First-principles data

Within r²SCAN with HSE06 band edges, a Sb dopant on a Pb site (Sb_Pb) in calcium lead fluoride CaPbF6 in Fm-3m (host decomposition products as atomic reservoirs) (remark: further charges may be stable) is found to have a charge-state +1 formation energy (EF at the VB maximum) of -3.03 eV.

A missing Cd atom (v_Cd) in cadmium zinc sulfide CdZn3S4 in P-43m (under the most favorable growth conditions for the defect) was studied in r²SCAN with HSE06 band edges (remark: further charges may be stable), where its charge-state +4 formation energy (EF at the VB maximum) equals 1.30 eV, its charge-state +3 formation energy (EF at the VB maximum) equals 1.18 eV, its charge-state +2 formation energy (EF at the VB maximum) equals 1.21 eV, its charge-state 0 formation energy (EF at the VB maximum) equals 2.40 eV, its charge-state -1 formation energy (EF at the VB maximum) equals 3.15 eV and its charge-state -2 formation energy (EF at the VB maximum) equals 4.44 eV.

Within r²SCAN with HSE06 band edges, a Ti-on-Li antisite (Ti_Li) in lithium titanium oxide Li2Ti6O13 in C2/m (under the most favorable growth conditions for the defect) is found to have a charge-state +3 formation energy (EF at the VB maximum) of -8.37 eV and a charge-state +2 formation energy (EF at the VB maximum) of -6.08 eV.

A Si dopant on an Al site (Si_Al) in aluminum selenide Al2Se3 in Cc (4a site (0.16, 0.4, 0.49), most favorable growth conditions for the defect) was studied in r²SCAN with HSE06 band edges, where its charge-state +1 formation energy (EF at the VB maximum) equals -0.29 eV, its charge-state 0 formation energy (EF at the VB maximum) equals 1.52 eV and its charge-state -1 formation energy (EF at the VB maximum) equals 3.07 eV.

Ba vacancy in double perovskite Ba2YSbO6 in Fm-3m (in the growth that favours it most) was studied in r²SCAN with HSE06 band edges (remark: further charges may be stable), where its charge-state +2 formation energy (EF at the VB maximum) equals 4.62 eV, its charge-state -1 formation energy (EF at the VB maximum) equals 4.71 eV and its charge-state -2 formation energy (EF at the VB maximum) equals 5.50 eV.

A missing Pt atom (v_Pt) in platinum tin selenide PtSnSe in Pca21 (under the most favorable growth conditions for the defect) was studied in r²SCAN with HSE06 band edges (remark: further charges may be stable), where its charge-state 0 formation energy (EF at the VB maximum) equals 2.10 eV, its charge-state -1 formation energy (EF at the VB maximum) equals 2.75 eV, its charge-state -2 formation energy (EF at the VB maximum) equals 3.58 eV and its charge-state -3 formation energy (EF at the VB maximum) equals 4.56 eV.

Within r²SCAN with HSE06 band edges, Zn on S's site in Y2ZnS4 in Pnma (site 8d at 0.17 0.52 0.25, in the growth that favours it most) (remark: further charges may be stable) is found to have a charge-state +4 formation energy (EF at the VB maximum) of -4.05 eV, a charge-state +3 formation energy (EF at the VB maximum) of -2.34 eV, a charge-state +2 formation energy (EF at the VB maximum) of -1.61 eV, a charge-state +1 formation energy (EF at the VB maximum) of 0.88 eV, a charge-state 0 formation energy (EF at the VB maximum) of 3.29 eV and a charge-state -1 formation energy (EF at the VB maximum) of 6.37 eV.

Ga vacancy in GaAl2N3 in Cc (in the growth that favours it most) was studied in r²SCAN with HSE06 band edges, where its charge-state +3 formation energy (EF at the VB maximum) equals 4.92 eV, its charge-state -2 formation energy (EF at the VB maximum) equals 11.85 eV and its charge-state -3 formation energy (EF at the VB maximum) equals 15.16 eV.

Within r²SCAN with HSE06 band edges, a Hg-on-Ag antisite (Hg_Ag) in silver mercury gallium sulfide AgHg2GaS4 in I-42m (under the most favorable growth conditions for the defect) is found to have a charge-state +1 formation energy (EF at the VB maximum) of -0.96 eV and a charge-state 0 formation energy (EF at the VB maximum) of 0.23 eV.

A F dopant on a Te site (F_Te) in wurtzite MgTe (under the most favorable growth conditions for the defect) was studied in r²SCAN+rVV10 with HSE06 band edges (remark: further charges may be stable), where its charge-state +1 formation energy (EF at the VB maximum) equals -0.24 eV, its charge-state 0 formation energy (EF at the VB maximum) equals 2.33 eV and its charge-state -1 formation energy (EF at the VB maximum) equals 4.70 eV.

Within r²SCAN+rVV10 with HSE06 band edges, Se on Ge's site in Ge3TeSe2 in P3m1 (site 1b at 1/3 2/3 0.32, in the growth that favours it most) (remark: further charges may be stable) is found to have a charge-state 0 formation energy (EF at the VB maximum) of 1.28 eV and a charge-state -2 formation energy (EF at the VB maximum) of 1.57 eV.

Within r²SCAN with HSE06 band edges, La on Mo's site in La6MoO12 in R-3 (in the growth that favours it most) (remark: further charges may be stable) is found to have a charge-state -1 formation energy (EF at the VB maximum) of 4.93 eV, a charge-state -2 formation energy (EF at the VB maximum) of 5.38 eV and a charge-state -3 formation energy (EF at the VB maximum) of 6.34 eV.

A Cl dopant on an O site (Cl_O) in α-quartz GeO2 (under the most favorable growth conditions for the defect) was studied in r²SCAN with HSE06 band edges, where its charge-state -1 formation energy (EF at the VB maximum) equals 6.95 eV.

Within r²SCAN with HSE06 band edges, a missing Ti atom (v_Ti) in lanthanum zinc titanium oxide La2ZnTiO6 in P21/c (under the most favorable growth conditions for the defect) is found to have a charge-state +4 formation energy (EF at the VB maximum) of 1.67 eV, a charge-state +1 formation energy (EF at the VB maximum) of 4.45 eV, a charge-state 0 formation energy (EF at the VB maximum) of 5.46 eV, a charge-state -2 formation energy (EF at the VB maximum) of 7.95 eV and a charge-state -4 formation energy (EF at the VB maximum) of 10.59 eV.

A Si dopant on a Ga site (Si_Ga) in rhombohedral perovskite GaLaO3 (under the most favorable growth conditions for the defect) was studied in r²SCAN with HSE06 band edges (remark: further charges may be stable), where its charge-state +1 formation energy (EF at the VB maximum) equals -2.30 eV.

La on Ca's site in CaTa2O(P4O13)(P2O7) in C2/m (in the growth that favours it most) was studied in r²SCAN with HSE06 band edges (remark: further charges may be stable), where its charge-state +1 formation energy (EF at the VB maximum) equals -3.17 eV.

Within r²SCAN+rVV10 with HSE06 band edges, a Mg-on-Hg antisite (Mg_Hg) in magnesium mercury sulfide MgHg3S4 in P-43m (under the most favorable growth conditions for the defect) is found to have a charge-state +2 formation energy (EF at the VB maximum) of 0.20 eV and a charge-state 0 formation energy (EF at the VB maximum) of -0.01 eV.

Within r²SCAN with HSE06 band edges, a Zr dopant on a Sc site (Zr_Sc) in yttrium scandium oxide Y3ScO6 in Ia-3 (under the most favorable growth conditions for the defect) (remark: further charges may be stable) is found to have a charge-state +1 formation energy (EF at the VB maximum) of -4.39 eV, a charge-state 0 formation energy (EF at the VB maximum) of 0.12 eV and a charge-state -1 formation energy (EF at the VB maximum) of 5.51 eV.

Within r²SCAN+rVV10 with HSE06 band edges, a F dopant on an O site (F_O) in αII-VO5P (8g site at (0.05, 0.73, 0.78), under growth conditions most favorable to the defect) (remark: further charges may be stable) is found to have a charge-state +1 formation energy (EF at the VB maximum) of -1.44 eV and a charge-state 0 formation energy (EF at the VB maximum) of 0.68 eV.

Within r²SCAN with HSE06 band edges, a Mg dopant on a Li site (Mg_Li) in lithium tungsten oxide Li4WO5 in P-1 (1a site (0, 0, 0), most favorable growth conditions for the defect) (remark: further charges may be stable) is found to have a charge-state +1 formation energy (EF at the VB maximum) of -3.66 eV and a charge-state 0 formation energy (EF at the VB maximum) of 0.30 eV.

Within r²SCAN with HSE06 band edges, a H interstitial defect (H_i) in Zn3SeS2 in Cc (under the most favorable growth conditions for the defect) is found to have a charge-state +1 formation energy (EF at the VB maximum) of 0.60 eV and a charge-state -1 formation energy (EF at the VB maximum) of 4.35 eV.

An Y-on-Li antisite (Y_Li) in potassium lithium yttrium fluoride KLiYF5 in P21/c (under the most favorable growth conditions for the defect) was studied in r²SCAN with HSE06 band edges, where its charge-state +2 formation energy (EF at the VB maximum) equals -12.12 eV, its charge-state +1 formation energy (EF at the VB maximum) equals -4.89 eV, its charge-state 0 formation energy (EF at the VB maximum) equals 3.06 eV and its charge-state -1 formation energy (EF at the VB maximum) equals 11.82 eV.

A C dopant on an As site (C_As) in CuAu-ordered AlGaAs2 (under the most favorable growth conditions for the defect) was studied in r²SCAN with HSE06 band edges, where its charge-state 0 formation energy (EF at the VB maximum) equals 2.14 eV and its charge-state -1 formation energy (EF at the VB maximum) equals 2.17 eV.

Within r²SCAN+rVV10 with HSE06 band edges, a missing Sr atom (v_Sr) in orthorhombic antiperovskite Sr3SiO (growth environment most conducive to this defect, lattice site 4c (0.01, 0.25, 0.06)) (remark: From another starting structure this defect rearranged the whole cell, so a lower form exists, its energies are upper limits, and its levels may be wrong) is found to have a charge-state 0 formation energy (EF at the VB maximum) of 2.06 eV, a charge-state -1 formation energy (EF at the VB maximum) of 2.06 eV and a charge-state -2 formation energy (EF at the VB maximum) of 2.08 eV.